DFT results

ZnMg$_{5}$Se$_{4}$Te$_{2}$ (space group P3m1)
functional: HSE
volume of the conventional unit cell (Z = 1): 335.8 Å³

CSi5 (space group Cmc21)
functional: LDA
volume of the conventional unit cell: 413.2 Å³
number of atoms in the cell: 24
volume per atom: 17.22 Å³

Ta2Cr4Zn3C3 (space group C2/c)
functional: r²SCAN
volume of the conventional unit cell (48 atoms): 569.8 Å³

KNi$_{2}$O$_{4}$ (space group P$\bar{1}$)
functional: r2SCAN+U
volume of the conventional unit cell (7 atoms): 87.71 Å³

ordered Cs$_{0.5}$Rb$_{2.5}$AuC$_{4}$N$_{4}$ (space group P1)
functional: GGA-PBEsol
remark: doubtful: the cell isn't fully relaxed
volume of the conventional unit cell: 539.8 Å³
number of atoms in the cell: 24

TiVSnC (space group P$\bar{3}$m1)
functional: r²SCAN
volume of the conventional unit cell (Z = 2): 113.2 Å³
volume per atom: 14.15 Å³

CsY2Hf3N6 (space group P-3m1)
functional: r²SCAN
volume of the conventional unit cell: 172.3 Å³
number of atoms in the cell: 12

K$_{4}$Na$_{2}$(O$_{2}$)$_{3}$ (space group Pbca)
functional: HSE06+D3
volume of the conventional unit cell: 770.4 Å³
number of atoms in the cell: 48
volume per atom: 16.05 Å³

TiNbMoMn (space group F$\bar{4}$3m)
functional: r²SCAN
volume of the conventional unit cell: 250.6 Å³
number of atoms in the cell: 16

Y$_{2}$ZrN$_{3}$ (space group P$\bar{3}$m1)
functional: GGA-PBEsol
volume of the conventional unit cell (Z = 1): 79.76 Å³
volume per atom: 13.29 Å³

Pt$_{5}$Mg (space group P4/mmm)
functional: HSE
volume of the conventional unit cell: 91.14 Å³
number of atoms in the cell: 6

Pb$_{6}$S$_{2}$TeSe$_{3}$ (space group Cm)
functional: r²SCAN
volume of the conventional unit cell: 703.9 Å³
number of formula units Z: 2
volume per atom: 29.33 Å³

Pb$_{2}$SnTiO$_{6}$ (space group P4mm)
functional: GGA-PBE
volume of the conventional unit cell (Z = 1): 138.4 Å³
volume per atom: 13.84 Å³

chalcopyrite LiGaTe$_{2}$
functional: PBE+D3
volume of the conventional unit cell (16 atoms): 470.8 Å³
volume per atom: 29.42 Å³

Ba2MgH6 (space group P-3m1)
functional: r²SCAN
volume of the conventional unit cell: 126.8 Å³
number of formula units Z: 1

zinc-blende AlP (space group F$\bar{4}$3m)
functional: GFN1-xTB (tight binding)
volume of the conventional unit cell (Z = 4): 172.0 Å³
volume per atom: 21.50 Å³